When ordered Fe3Ga0.2Al0.8 (P4/mmm, No. 123) is calculated with r2SCAN meta-GGA, the second-order elastic constant C11 is 180 GPa, the second-order elastic constant C12 is 165 GPa, the second-order elastic constant C13 is 169 GPa, the second-order elastic constant C33 is 175 GPa, the second-order elastic constant C44 is 141 GPa and the second-order elastic constant C66 is 126 GPa.
When Li2CdSn (F-43m) is calculated with r2SCAN meta-GGA, the second-order elastic constant C11 is 57.6 GPa, the second-order elastic constant C12 is 35.4 GPa and the second-order elastic constant C44 is 49.6 GPa.
When CoSeS (Pmn21, No. 31) is calculated with r2SCAN meta-GGA, the second-order elastic constant C11 is 175 GPa, the second-order elastic constant C12 is 57.9 GPa, the second-order elastic constant C13 is 70.1 GPa, the second-order elastic constant C22 is 213 GPa, the second-order elastic constant C23 is 70.1 GPa and the second-order elastic constant C33 is 199 GPa.
We ran r2SCAN meta-GGA on LiSr4Si4N8F (P4nc) and found that its second-order elastic constant C11 is 244 GPa, its second-order elastic constant C12 is 67.2 GPa, its second-order elastic constant C13 is 60.5 GPa, its second-order elastic constant C33 is 334 GPa, its second-order elastic constant C44 is 76.0 GPa and its second-order elastic constant C66 is 87.9 GPa.
We ran r2SCAN meta-GGA on NpAsS (P21/m, No. 11) and found that its second-order elastic constant C11 is 141 GPa, its second-order elastic constant C12 is 59.1 GPa, its second-order elastic constant C13 is 27.5 GPa, its second-order elastic constant C22 is 157 GPa, its second-order elastic constant C23 is 36.6 GPa and its second-order elastic constant C33 is 141 GPa.
When Ni21Zn2B6 (Fm-3m, No. 225) is calculated with r2SCAN meta-GGA, the second-order elastic constant C11 is 351 GPa, the second-order elastic constant C12 is 178 GPa and the second-order elastic constant C44 is 97.9 GPa.
We ran r2SCAN meta-GGA on LaRh (Cmcm, No. 63) and found that its second-order elastic constant C11 is 123 GPa, its second-order elastic constant C12 is 58.5 GPa, its second-order elastic constant C13 is 74.0 GPa, its second-order elastic constant C22 is 87.2 GPa, its second-order elastic constant C23 is 73.5 GPa and its second-order elastic constant C33 is 111 GPa.
When SrAl2TeO6 (C2/c, No. 15) is calculated with r2SCAN meta-GGA, the second-order elastic constant C11 is 126 GPa, the second-order elastic constant C12 is 54.6 GPa, the second-order elastic constant C13 is 53.1 GPa, the second-order elastic constant C22 is 90.4 GPa, the second-order elastic constant C23 is 39.1 GPa and the second-order elastic constant C33 is 218 GPa.
We ran r2SCAN meta-GGA on shirokshinite (K0.5Na0.5MgSi2O5F) and found that its second-order elastic constant C44 is 7.8 GPa, its second-order elastic constant C55 is 3.1 GPa, its second-order elastic constant C66 is 76.1 GPa, its second-order elastic constant C15 is 1.1 GPa, its second-order elastic constant C25 is -0.8 GPa and its second-order elastic constant C35 is 0.2 GPa.
We ran r2SCAN meta-GGA on YbMgAu (Pnma) and found that its second-order elastic constant C11 is 90.3 GPa, its second-order elastic constant C12 is 54.3 GPa, its second-order elastic constant C13 is 37.8 GPa, its second-order elastic constant C22 is 85.7 GPa, its second-order elastic constant C23 is 53.2 GPa and its second-order elastic constant C33 is 94.0 GPa.
We ran r2SCAN+rVV10 on Sr2PdSb2 (C2/m, No. 12) and found that its second-order elastic constant C11 is 86.8 GPa, its second-order elastic constant C12 is 34.3 GPa, its second-order elastic constant C13 is 27.9 GPa, its second-order elastic constant C22 is 92.5 GPa, its second-order elastic constant C23 is 38.1 GPa and its second-order elastic constant C33 is 83.0 GPa.
When Y2NiZn (P21/m) is calculated with r2SCAN meta-GGA, the second-order elastic constant C11 is 89.7 GPa, the second-order elastic constant C12 is 64.4 GPa, the second-order elastic constant C13 is 56.4 GPa, the second-order elastic constant C22 is 101 GPa, the second-order elastic constant C23 is 58.2 GPa and the second-order elastic constant C33 is 69.2 GPa.
We ran r2SCAN meta-GGA on monoclinic Cu2SiS3 and found that its second-order elastic constant C11 is 152 GPa, its second-order elastic constant C12 is 60.7 GPa, its second-order elastic constant C13 is 52.3 GPa, its second-order elastic constant C22 is 157 GPa, its second-order elastic constant C23 is 54.0 GPa and its second-order elastic constant C33 is 157 GPa.
We ran r2SCAN+rVV10 on Ca3Sb2 (Pnma, No. 62) and found that its second-order elastic constant C11 is 63.0 GPa, its second-order elastic constant C12 is 30.5 GPa, its second-order elastic constant C13 is 19.7 GPa, its second-order elastic constant C22 is 78.1 GPa, its second-order elastic constant C23 is 25.0 GPa and its second-order elastic constant C33 is 66.3 GPa.
We ran r2SCAN meta-GGA on Ca2AsPO7 (Cm, No. 8) and found that its second-order elastic constant C46 is 24.1 GPa.
When Ba3Ir4Zn2 (C2/m, No. 12) is calculated with r2SCAN meta-GGA, the second-order elastic constant C44 is 29.0 GPa, the second-order elastic constant C55 is 18.7 GPa, the second-order elastic constant C66 is 15.6 GPa, the second-order elastic constant C15 is -9.3 GPa, the second-order elastic constant C25 is 12.3 GPa and the second-order elastic constant C35 is 19.8 GPa.